First-principles data

Na5H7Se4O18 (P-1) was studied in hybrid DFT (HSE06), where its calculated band gap equals 5.72 eV.
Within DFT (r2SCAN), NiRhZn2 (P4/mmm, #123) is found to have a field gradient Vzz (Zn) of 2.83 ×10²¹ V/m², a field gradient's asymmetry (Zn) of 0.74, a quadrupole coupling size (Zn) of 8.36 MHz and a highest NQR line (Zn) of 2.31 MHz.
ordered Mg0.2Cd0.8S0.2Se0.8 (Imm2, #44) was studied in DFT (r2SCAN), where its hole mass (harmonic mean over directions) equals 0.356 m_e.
Within PET-MAD-S 1.6 (machine-learned potential), CaYCu4 (F-43m, #216) is found to have a volume of 16.9 Å³/atom.
MnSn2 (Fddd, #70) was studied in DFT (r2SCAN), where its mean Bader charge (Mn) equals 0.27 e and its mean Bader charge (Sn) equals -0.14 e.
Sc3Hf2AlRh6 (Immm, #71) ((010)-plane biaxial strain: -3.6%) was studied in MACE-MPA-0 (machine-learned potential), where its energy relative to the unstrained cell equals 21.24 meV/atom and its mean in-plane stress, positive in tension equals -5.706 GPa.
HfZrFe4 (F-43m) (double counting: fixed, bands: r2scan, kelvin: 600) was studied in r2SCAN+DMFT at 600 K with a fixed double counting, where its magnetic ions' share of the states at the poorer edge of the gap by DMFT, taken as 0 if there is no gap or a wide band sets it equals 0.00 %.
Within DFT (r2SCAN), Ba2Zr7O16 (R-3, #148) is found to have an elastic constant (C15) of 10.5 GPa.
Within DFT (r2SCAN), a dilute Ag solute in Ti4BN2 (Cmcm) (remark: it replaces B) is found to have a heat of solution at saturation of 1.94 eV and a change of volume of 13.1 Å³ per solute atom.
Within MACE-MPA-0 (machine-learned potential), Cu3ZnAl2 (Imma, #74) is found to have a lowest optical phonon at the zone centre (negative if imaginary) of -29.06 cm⁻¹.
ordered ScVSi0.5Ge0.5 (I4mm, #107) was studied in DFT (PBEsol), where its volume equals 16.4 Å³/atom.
A (10-10) surface slab of SrAl (t ≈ 12 Å, outermost Al atoms replaced with Zn) was studied in DFT (r2SCAN), where its density of states within about 0.2 eV of the Fermi level equals 0.759 states/eV per atom.
Within DFT (r2SCAN), AgInSnS4 (Imma, #74) (temp. 300 K) is found to have a median free path (heat carriers) of 58 nm, a median speed (heat carriers) of 2.2 km/s and a median lifetime (heat carriers) of 19 ps.
Within r2SCAN+rVV10 shifted to the HSE06 gap, RbNaNpCl6 (P-31c, #163) is found to have a refractive index at 589 nm (across c) of 1.65 and a refractive index at 589 nm (along c) of 1.64.
Within r2SCAN+U shifted to the HSE06 gap, Gd5Mo2O12 (P1, #1) is found to have a refractive index at 589 nm (at 4° from c) of 2.20, a refractive index at 589 nm (perpendicular to the ac plane) of 2.39 and a refractive index at 589 nm (at 4° from a) of 2.52.
Within DFT (r2SCAN), BaIn3Sn (Imm2) is found to have an interband ε2 (0.5 eV) of 46, an interband ε2 (0.75 eV) of 30, an interband ε2 (1 eV) of 25, an interband ε2 (1.25 eV) of 25, an interband ε2 (1.5 eV) of 25 and an interband ε2 (2 eV) of 27.
Within DFT (r2SCAN), a neutral Cu-on-Sc antisite (6-fold site) in CsSc3Cu2Te6 (C2/m) (36-atom cell) is found to have a mean outward shift of the defect site's first shell of neighbours of -0.071 Å and a largest shift of a host atom of 0.165 Å.
the W(111)–1L-ZrS2 interface was studied in r2SCAN+rVV10 with HSE06 band edges (remark: the sheet didn't stay whole; this method failed a lab check: a barrier's change between two contacts, against spectra), where its electron barrier equals 0.551 eV and its hole barrier equals 1.435 eV.
Within DFT (r2SCAN), Sc6PtCu5 (Cmmm) is found to have an electrons per atom (filled shells, Sc 3d) of 1.9, a band centre from the Fermi level (filled shells, Sc 3d) of -2.07 eV, an electrons per atom (filled shells, Pt 5d) of 9.0, a band centre from the Fermi level (filled shells, Pt 5d) of -4.00 eV, an electrons per atom (filled shells, Cu 3d) of 9.7 and a band centre from the Fermi level (filled shells, Cu 3d) of -3.32 eV.
Within r2SCAN+rVV10, P6_3/mmc Mg(0001) on a P6_3/m Si3N4(11-20) substrate, fit 3 (remark: this method failed a lab check: work of separation) is found to have a work of separation of 2.58 J/m².
C32H28Ag2F2N2O4 (P-1) was studied in r2SCAN + spin-orbit coupling, where its valence spin splitting equals 0.00 meV, its valence spin splitting coefficient α equals 0.00 eV Å, its conduction spin splitting equals 0.00 meV and its conduction spin splitting coefficient α equals 0.00 eV Å.
Within DFT (r2SCAN), α-Sr2P2O7 is found to have an electron Frohlich coupling of 3.71, an electron polaron binding of 174 meV, an electron polaron mass of 1.2 m_e, a hole Frohlich coupling of 10.1 and a mean longitudinal polar phonon of 44 meV.
Within r2SCAN+U, Sr2FeScO5 (Cmc2_1, #36) is found to have an elastic constant (C11) of 249 GPa, an elastic constant (C12) of 85.3 GPa, an elastic constant (C13) of 62.6 GPa, an elastic constant (C22) of 177 GPa, an elastic constant (C23) of 68.6 GPa and an elastic constant (C33) of 155 GPa.
A Eu dopant on a Zn site in ordered Mg0.5Zn0.5S (P-4m2, #115) was studied in r2SCAN with HSE06 band edges, where its zero phonon line (electron capture at charge +1) equals 2.66 eV, its relaxation energy (electron capture at charge +1) equals 0.25 eV, its mean phonon energy (electron capture at charge +1) equals 36 meV, its lower bound on the Huang Rhys factor (electron capture at charge +1) equals 6.9, its classical barrier to nonradiative capture (electron capture at charge +1) equals 5.77 eV and its emission peak if radiative (electron capture at charge +1) equals 2.41 eV.
the interface of GaSb0.75As0.25 with AlAs, coherently strained to (001)-oriented In0.75Al0.25P was studied in HSE06 + spin-orbit coupling, where its electron barrier from the first layer into the second equals -0.174 eV, its hole barrier from the first layer into the second equals 1.29 eV, its calculated first layer's gap equals 0.697 eV and its calculated second layer's gap equals 1.81 eV.
SnB2O3F2 (P31m, #157) was studied in hybrid DFT (HSE06), where its calculated least direct gap equals 5.97 eV.
Hf5Ru6Ga (Immm) was studied in DFT (r2SCAN), where its calculated band gap with spin-orbit coupling equals 0.00 eV.
CuSe2O5 (C2/c, #15) was studied in r2SCAN+rVV10, where its bulk over shear modulus equals 1.65, its longitudinal sound speed equals 3.47 km/s, its transverse sound speed equals 2.01 km/s, its mean sound speed equals 2.23 km/s, its Debye temperature equals 279 K and its minimum lattice thermal conductivity equals 0.73 W/(m K).
Within HSE06 + spin-orbit coupling, electron transport in beta-KSiH3 is found to have a Seebeck coefficient at 300 K (doping 1e+18 per cm³) of -466 μV/K, a Seebeck coefficient at 300 K (doping 1e+19 per cm³) of -274 μV/K, a Seebeck coefficient at 300 K (doping 1e+20 per cm³) of -132 μV/K and a Seebeck coefficient at 300 K (doping 1e+21 per cm³) of -82 μV/K.
Within DFT (r2SCAN), ordered AgAlSe1.5S0.5 (C2, #5) (remark: signs depend on the cell's orientation) is found to have an electrons' part of the Pockels coefficient (r43) of -0.79 pm/V, an electrons' part of the Pockels coefficient (r12) of 0.74 pm/V, an electrons' part of the Pockels coefficient (r61) of 0.71 pm/V, an electrons' part of the Pockels coefficient (r32) of -0.81 pm/V, an electrons' part of the Pockels coefficient (r63) of -0.71 pm/V and an electrons' part of the Pockels coefficient (r52) of -0.71 pm/V.
Within r2SCAN+rVV10, La2S3 (I-42d) is found to have a nearest neighbours (La–S) of 2.88 Å.
The (110) surface of pyrite-type ZnSe2 (Pa-3) (ending in ZnSe2 (out of Zn2Se2) over Se, from the bulk band edges) was studied in DFT (r2SCAN), where its surface ionization energy equals 5.12 eV.